tellurium (Te) [R-3], conduction-band electrons by HSE06 + SOC => (S²σ/τ)_max at room temperature subject to abs(S) ≥ 100 μV/K 41 ×10¹⁰ W/(m K² s)
C8H8BrNO4S [P-1] by r²SCAN+rVV10 => principal EFG component Vzz at the N site -11.9 ×10²¹ V/m², N quadrupolar asymmetry parameter ηQ 0.30, size of the N NMR quadrupolar coupling CQ 5.87 MHz, highest N NQR frequency 4.84 MHz, principal EFG component Vzz at the S site 3.92 ×10²¹ V/m², S quadrupolar asymmetry parameter ηQ 0.12
In2Sc2S [R-3m] by DFT-HSE06 => minimum optical phonon frequency ω_min at the Γ point (imaginary modes negative) 48.42 cm^-1
Sr2Pd2ZnAl [Ibam] by DFT-r2SCAN => Im ε_inter at ħω = 0.5 eV 70, Im ε_inter at ħω = 0.75 eV 36, Im ε_inter at ħω = 1 eV 29, Im ε_inter at ħω = 1.25 eV 23, Im ε_inter at ħω = 1.5 eV 18, Im ε_inter at ħω = 2 eV 12
BaZr2As2 [I4/mmm] by OFR2 => formation energy -1.02 eV per atom
La2GaP [Cmcm], neutral Ga vacancy, Ga-rich by DFT-r2SCAN => E_form 1.92 eV
YNiGa3 [Pnma] by DFT-r2SCAN => density of electronic states at εF 0.34 per eV per atom
Ta2PbSrO7 [C2] by DFT-PBEsol => formation energy -2.65 eV per atom